First-principles data

CoGaGe (space group P4/nmm) was studied in DFT (LDA), where its net moment equals 0.00 μB/formula unit.

PbY₂Br₄Cl₄ (space group C2/m) was studied in rev-vdW-DF2, where its magnetic moment per formula unit equals 0.00 μB.

Co₂FeSn₃ (space group Cmmm) was studied in DFT-PBEsol (remark: not the ground state), where its net moment per formula unit equals 1.45 μB.

Within r2SCAN+U, CuMnO2 (space group C2/m) is found to have a total magnetic moment of 0.00 μB/formula unit.